Calculated properties

| crystal | space group | case | functional | remark | result |
|---|---|---|---|---|---|
| Ca2B2SiO7 | No. 113 | uniaxially strained by +2% along [100], zero transverse strain | GGA-PBEsol | - | strain energy per atom 3.563 meV/atom; σ (uniaxial, tension positive) 5.715 GPa |
| LaSbS2F2 | No. 31 | under biaxial strain of +2.25% in the (001) plane | DFT-LDA | - | strain energy per atom 6.306 meV/atom; direction-averaged in-plane stress σip (positive for tension) 2.572 GPa |
| C6H4F8N2O6 | No. 2 | uniaxially strained by -1.5% along [100], zero transverse strain | rVV10 | - | strain energy per atom 0.253 meV/atom; σ (uniaxial, tension positive) -0.445 GPa |
| CrF6 (chromium hexafluoride) | No. 148 | under biaxial strain of -0.75% in the (11-20) plane | DFT-LDA | - | strain energy per atom 0.219 meV/atom; direction-averaged in-plane stress σip (positive for tension) -0.462 GPa |
| Ca3Sb2S4Te2 | No. 166 | under biaxial strain of +1.5% in the (0001) plane | r2SCAN+D3(BJ) | - | strain energy per atom 3.642 meV/atom; direction-averaged in-plane stress σip (positive for tension) 1.464 GPa |
| TiPtCu4 | No. 216 | +3% shear, axes [110] and [001] | PET-OMat-S (machine-learned potential) | - | strain energy per atom 2.193 meV/atom; σ_shear 1.812 GPa |
| Se2S | No. 5 | under biaxial strain of -0.5% in the (010) plane | r2SCAN+rVV10 | doubtful: it relaxed to a cell whose proportions differ from the given one's by over 8% | strain energy per atom 0.253 meV/atom; direction-averaged in-plane stress σip (positive for tension) -0.311 GPa |
| InGa2N3 | I-4m2 | +3% uniaxial strain along [001], other dimensions held | GFN1-xTB (tight binding) | - | strain energy per atom 5.083 meV/atom; σ (uniaxial, tension positive) 3.760 GPa |
| IrAuS4 | No. 10 | under biaxial strain of +2.25% in the (001) plane | r²SCAN | - | strain energy per atom 11.81 meV/atom; direction-averaged in-plane stress σip (positive for tension) 4.276 GPa |
| Ga3NP2 | No. 119 | uniaxially strained by -2% along [001] | r²SCAN | - | strain energy per atom 2.359 meV/atom; σ (uniaxial, tension positive) -2.134 GPa |
| BaZnO2 (barium zincate) | No. 152 | uniaxially strained by -3% along [1-100] | GGA-PBEsol | - | strain energy per atom 4.068 meV/atom; σ (uniaxial, tension positive) -2.630 GPa |
| Pt7Ni2 | No. 162 | under biaxial strain of +0.8% in the (11-20) plane | HSE12s | doubtful | strain energy per atom 2.098 meV/atom; direction-averaged in-plane stress σip (positive for tension) 2.839 GPa |
| AcZn2VN4 | No. 121 | uniaxially strained by -2% along [001] | GGA-PBEsol | - | strain energy per atom 1.480 meV/atom; σ (uniaxial, tension positive) -1.899 GPa |
| InGaTe2 | No. 140 | uniaxially strained by -1.5% along [100] | Hartree-Fock+SOC | - | strain energy per atom 0.428 meV/atom; σ (uniaxial, tension positive) -0.235 GPa |
| C22H14N2O2S | C2/c | +1.6% biaxial strain in the (100) plane, other dimensions held | rVV10 | - | strain energy per atom 0.432 meV/atom; direction-averaged in-plane stress σip (positive for tension) 0.354 GPa |
| Sn5STe4 | No. 166 | +2% (10-10) biaxial strain, out-of-plane dimension fixed | SevenNet-0 (machine-learned potential) | - | strain energy per atom 6.598 meV/atom; direction-averaged in-plane stress σip (positive for tension) 1.663 GPa |
| zircon (ZrSiO4) | - | under biaxial strain of +1% in the (110) plane | SevenNet-0 (machine-learned potential) | - | strain energy per atom 2.094 meV/atom; direction-averaged in-plane stress σip (positive for tension) 2.950 GPa |
| delafossite PdCoO2 | R-3m | +3.6% shear strain between [11-20] and [1-100] | PET-MAD-S 1.6 (machine-learned potential) | - | strain energy per atom 4.361 meV/atom; σ_shear 3.773 GPa |
| LiH3O2 | No. 12 | under biaxial strain of -1.5% in the (001) plane | PET-OMat-S+D3(BJ) (machine-learned potential) | - | strain energy per atom 0.561 meV/atom; direction-averaged in-plane stress σip (positive for tension) -0.818 GPa |
| Ba3CaSe4 | No. 123 | uniaxially strained by -4.5% along [110] | PET-OMat-S (machine-learned potential) | - | strain energy per atom 21.49 meV/atom; σ (uniaxial, tension positive) -4.779 GPa |
| Zn5S3SeTe | No. 160 | under biaxial strain of +3% in the (10-10) plane | r²SCAN | - | strain energy per atom 14.73 meV/atom; direction-averaged in-plane stress σip (positive for tension) 3.492 GPa |
| SiGe7 | No. 115 | uniaxially strained by -3% along [110], zero transverse strain | DFT-LDA | - | strain energy per atom 8.286 meV/atom; σ (uniaxial, tension positive) -3.969 GPa |
| Cd2Mg2SeTe3 | No. 156 | +3% shear, axes [1-100] and [11-20] | r²SCAN | - | strain energy per atom 1.264 meV/atom; σ_shear 0.414 GPa |
| Ni4Cu3 | I4/mmm | -1.5% biaxial strain in the (001) plane | MACE-MPA-0 (machine-learned potential) | - | strain energy per atom 3.503 meV/atom; direction-averaged in-plane stress σip (positive for tension) -3.462 GPa |